Computed values

Task: estimate the r²SCAN-L result for CsCl-type RuAl.
Answer: cell volume V 26.78 Å³ and number of atoms in the cell 2

Q: What does DFT (PBE) give for rock-salt ScN (Fm-3m)?
A: The cell volume V is 91.81 Å³, the number of atoms in the cell is 8 and the volume per atom is 11.48 Å³.

Task: estimate the rVV10 result for Cr3Si-type Mo3Al.
Answer: cell volume V 125.1 Å³ and number of atoms in the cell 8

Q: What does r2SCAN meta-GGA give for dolomite (CaMg(CO3)2)?
A: The cell volume V (hexagonal axes) is 319.2 Å³ and the number of atoms in the cell is 30.

Q: What does DFT (PBEsol) give for trigonal Ag2Au7Sn3 (P3m1, no. 156)?
A: The cell volume V is 223.6 Å³, the number of formula units Z is 1 and the volume per atom is 18.63 Å³.

Q: What does PBE+U give for monoclinic Co3VAsO8 (C2/m, no. 12)?
A: The cell volume V (Z = 4) is 589.7 Å³ and the volume per atom is 11.34 Å³.

Task: estimate the r²SCAN+U result for cubic CoF4 (I-43m, no. 217).
Answer: cell volume V (10 atoms) 156.8 Å³ and volume per atom 15.68 Å³

Q: What does r2SCAN meta-GGA give for orthorhombic Ca2AgIn (Pmma, no. 51)?
A: The cell volume V (Z = 2) is 212.9 Å³.

Q: What does r2SCAN meta-GGA give for monoclinic Nb2W2CN3 (Pm, no. 6)?
A: The cell volume V is 84.62 Å³ and the number of formula units Z is 1.

Q: What does WC give for Ag3As (Pm-3m)?
A: The cell volume V is 118.3 Å³ and the number of formula units Z is 1.

Task: estimate the HSE06 hybrid DFT result for hematite (Fe2O3).
Answer: cell volume V (hexagonal axes, 30 atoms) 300.9 Å³

Task: estimate the HSE06 hybrid DFT result for C15 CaAl2.
Answer: cell volume V 515.0 Å³ and number of formula units Z 8